r2SCAN with HSE06 band edges gives an Al substitutional on Zn (Al_Zn) in MgO₄Zn₃ in Pmn2₁, No. 31 (2a site (0, 0.83, 0.5), most favorable growth conditions for the defect) (remark: further charges may be stable) a formation energy with Fermi level at valence band top (charge +1) of -2.59 eV and a formation energy with Fermi level at valence band top (charge 0) of 0.56 eV.